DFT results

According to r2SCAN, Sc4S4Br (I4/m) has a total magnetic moment of 0.00 μB/formula unit.
At the r2SCAN level, Ga6PbSi4 (R-3c) shows a total magnetic moment of 0.00 μB/formula unit.
According to PBE, RbCaMn4Sb4 (P4/mmm) has a total magnetic moment of 0.00 μB/formula unit.
At the HSEsol level, chalcopyrite copper indium telluride shows a total magnetic moment of 0.00 μB/formula unit.